{"compound": "K2CdSb(SH)S3", "space_group": "P-1", "system": "(011) surface, ending in K over SH and S", "method": "r2SCAN+rVV10", "calculated surface gap [eV]": 3.06}
{"compound": "tetragonal titanium selenide (TiSe2)", "space_group": "No. 136", "method": "CHGNet 0.3.0 (machine-learned potential)", "lowest zone-center optical phonon frequency (negative if imaginary) [1/cm]": -78.04}
{"compound": "orthorhombic hafnium nickel germanide (HfNiGe)", "space_group": "No. 62", "method": "r2SCAN", "mean Hf Bader volume [Å^3]": 13.8, "mean Ni Bader volume [Å^3]": 13.5, "mean Ge Bader volume [Å^3]": 18.1}
{"compound": "monoclinic bismuth sulfide (BiS2)", "space_group": "No. 4", "method": "r2SCAN+rVV10", "m_e* [m0]": 0.27}
{"compound": "trigonal Mg3Te2I2", "space_group": "No. 164", "method": "HSE06", "calculated minimum direct band gap [eV]": 3.29, "calculated band gap in the presence of spin-orbit coupling [eV]": 2.13}
{"compound": "hexagonal Lu-In compound Lu2In", "space_group": "No. 194", "method": "r2SCAN", "spectral width of the hyperbolic regime [eV]": 0.00, "absorptive part ε_2 of the interband dielectric function averaged from 800 to 2500 nm": 25}
{"compound": "AlPO4", "space_group": "I41", "method": "r2SCAN", "density [g/cm3]": 2.47, "energy above the convex hull of competing phases [meV atom⁻¹]": 284, "cohesive energy [eV/atom]": 5.63, "lab value": "AlPO4 (trigonal, P3121): density 2.56 g/cm³ (single crystal, 298 K)"}
{"compound": "Pd2Au2Ag3", "space_group": "C2/m", "system": "(110) surface, 3.7 Å film", "method": "optB88-vdW", "remark": "doubtful", "electronic density of states near the Fermi level (within about 0.2 eV) [states/eV per atom]": 0.524}
{"compound": "tetragonal ordered In0.5Ga0.25Al0.25As", "space_group": "No. 82", "method": "the RPA on formation and cohesion (on r2SCAN's orbitals)", "remark": "from fcc In and grey As", "random-phase-approximation (RPA) formation energy [eV/atom]": -0.43}
{"compound": "tetragonal Sc-Ru-In compound Sc2RuIn", "space_group": "No. 123", "method": "HSE06", "ΔE_f [eV/atom]": -0.73}
{"compound": "trigonal ordered AgGa0.5Al0.5O2", "space_group": "No. 164", "system": "point defect N_O, Wyckoff 2d, x = 1/3, y = 2/3, z = 0.08, equilibrium with the decomposition phases", "method": "r2SCAN with HSE06 band edges", "remark": "further charges may be stable", "formation energy (E_F = E_g/2) [eV]": 4.56}
{"compound": "trigonal Ta2C(10-10) on cubic Ca3BiN(100)", "method": "r2SCAN+rVV10", "shortest interatomic distance across the interface [Å]": 2.04}
{"compound": "Li4SrAs2", "space_group": "R-3m", "system": "(11-20) surface, 6.6 Å film", "method": "PBEsol", "surface IP [eV]": 3.88}
{"compound": "orthorhombic cesium silver niobium sulfide (Cs2AgNbS4)", "space_group": "No. 70", "method": "r2SCAN+rVV10", "G [GPa]": 8, "modulus of elasticity [GPa]": 20}
{"compound": "orthorhombic FeSeS", "space_group": "No. 31", "system": "(101) surface plane, top layer Se, then Fe, from the bulk band edges", "method": "r2SCAN", "surface IP [eV]": 5.02}
{"compound": "amorphous Ga11Se89", "method": "r2SCAN with HSE06's shift", "remark": "a learned potential made the glass", "refractive index at a wavelength of 1550 nm": 2.740}
{"compound": "Zr2N2Te", "space_group": "P63/mmc", "system": "at 10 GPa", "method": "LDA", "electronic density of states near the Fermi level (within about 0.2 eV) [states/eV per atom]": 0.098}
{"compound": "Zr3Zn", "space_group": "Pm-3m", "method": "PBEsol", "V/N [Å³ per atom]": 19.7}
{"compound": "orthorhombic CaTiO3", "system": "point defect Ti_i", "method": "r2SCAN with HSE06 band edges", "remark": "further charges may be stable; By its imaginary polar vibration the perfect crystal would distort at 0 K, and these numbers are for the undistorted form", "E_ZPL (hole capture, initial charge +3) [eV]": 3.52, "relaxation energy for hole capture in charge state +3 [eV]": 0.96, "mean energy of the phonons coupled to hole capture by a centre of charge +3 [meV]": 74, "Huang–Rhys factor S (lower bound, hole capture, q = +3)": 13.0, "ΔE_b (classical, nonradiative hole capture, q = +3) [eV]": 1.69, "peak emission energy E_em for hole capture at charge +3 (if radiative) [eV]": 2.55}
{"compound": "orthorhombic Ti-Rh-Ir compound Ti3RhIr2", "space_group": "No. 65", "method": "r2SCAN", "unscreened intraband plasma energy [eV]": 5.30, "lowest principal unscreened plasma frequency [eV]": 4.68, "lowest plasmon frequency [eV]": 13.25, "α_s (opaque sample) [%]": 42, "luminous transmittance of a 10 nm thick film [%]": 16, "spectral width of the hyperbolic regime [eV]": 0.00}
{"compound": "tetragonal strontium titanium oxide (SrTiO3)", "space_group": "No. 99", "system": "point defect V_Sr, Δμ at the growth limit of lowest defect ΔH_f", "method": "r2SCAN with HSE06 band edges", "remark": "By its imaginary polar vibration the perfect crystal would distort at 0 K, and these numbers are for the undistorted form", "formation energy (E_F = E_g/2) [eV]": 1.08}
{"compound": "cubic ordered Sr0.25Ca0.75O", "space_group": "No. 221", "system": "(001) in-plane biaxial strain of +3%", "method": "r2SCAN", "density [g/cm3]": 3.668, "mean distance to the closest neighbouring atom [Å]": 2.415, "minimum distance from Sr to its nearest neighbors [Å]": 2.415, "longest Sr bond length in the first coordination shell [Å]": 2.524, "ε_zz (z normal to the (001) plane) [%]": -1.467}
{"compound": "LuMoO4Cl", "space_group": "P-1", "system": "at 600 K", "method": "r2SCAN", "third- to second-order force ratio F_3/F_2 in percent at classical thermal displacements": 20, "percentage contribution of four-phonon processes to the scattering of heat-carrying phonons": 24, "percent of lattice heat conduction due to interband phonon tunneling": 26}
{"compound": "orthorhombic cesium lanthanum mercury sulfide (CsLaHgS3)", "space_group": "No. 63", "method": "r2SCAN+rVV10", "m_e* [m0]": 0.39}